Computed values

[PBE] Ce2Ir7 [R-3m]: unit cell volume (hexagonal axes) = 969.8 Å³, number of atoms in the cell = 54
[PET-OMAD-S (machine-learned potential)] CO2 [Pna2_1]: unit cell volume (Z = 4) = 90.87 Å³, volume per atom = 7.573 Å³
[HSE06] Nb2Pt [I4/mcm]: unit-cell volume = 210.1 Å³, number of formula units Z = 4
[HSE06] KBr [R3m]: unit cell volume (hexagonal axes, Z = 6) = 446.3 Å³
[r2SCAN+U] Rb2FeF4 [I4/mmm]: volume of the unit cell = 243.3 Å³, number of formula units Z = 2, volume per atom = 17.38 Å³
[PET-OMat-S (machine-learned potential)] Cr2TiNbHf2N6 [C2]: cell volume = 250.0 Å³, number of atoms in the cell = 24, volume per atom = 10.42 Å³
[r2SCAN+rVV10] ZrSi2 [I4/mmm]: volume of the unit cell = 97.75 Å³, number of formula units Z = 2
[vdW-DF2] SrPtAs [P-6m2]: unit-cell volume (Z = 1) = 78.33 Å³
[PBEsol] Ca2PtAs2 [C2/m]: unit-cell volume (20 atoms) = 438.9 Å³, volume per atom = 21.94 Å³
[r2SCAN+rVV10] Rh2AgZn3 [Cmmm]: cell volume (12 atoms) = 164.5 Å³
[PET-OMAD-S (machine-learned potential)] TiTa2C2 [Immm]: conventional cell volume = 124.4 Å³, number of formula units Z = 2
[r²SCAN] SrMgZn2Ga2 [P-3m1]: unit cell volume (6 atoms) = 123.7 Å³
[r2SCAN+rVV10] HfZr2Ti3N6 [C2/m]: unit cell volume (Z = 2) = 255.8 Å³, volume per atom = 10.66 Å³
[GFN1-xTB (tight binding)] Si [Pbam]: unit cell volume = 365.6 Å³, number of atoms in the cell = 16
[SCAN] Ba2LiAg3Sn4 [P-4m2]: cell volume V (Z = 1) = 263.2 Å³
[PBE+D3(BJ)] WSe3 [P4/mbm]: unit cell volume (16 atoms) = 536.4 Å³
[PBEsol] WMo3P6SbAs [Cm]: unit cell volume = 371.0 Å³, number of formula units Z = 2, volume per atom = 15.46 Å³
[r²SCAN] ErHf2Sn [Cmcm]: volume of the conventional unit cell (Z = 4) = 396.0 Å³
[PBEsol] B8 AlAs: unit cell volume = 72.00 Å³, number of atoms in the cell = 4, volume per atom = 18.00 Å³
[r2SCAN+U] Na2AlVF7 [Imma]: cell volume V (Z = 4) = 535.5 Å³, volume per atom = 12.17 Å³
[MACE-MPA-0 (machine-learned potential)] YNbO4 [P-4m2]: volume of the conventional unit cell = 70.76 Å³, number of formula units Z = 1
[HSE06] Ge3N4 [I-43d]: unit cell volume (28 atoms) = 313.1 Å³, volume per atom = 11.18 Å³
[MS1] L12 TiPd3: unit cell volume (4 atoms) = 58.38 Å³
[rVV10] Sn5PbAs6 [Cm]: cell volume = 710.3 Å³, number of atoms in the cell = 24